Computed values

crystal, symmetry, theory, average volume per atom [Å³/atom]
HfMn4Pt15, P4/mmm, DFT-r2SCAN, 15.2
Mg2SnS2Te, P3m1, DFT-r2SCAN, 22.7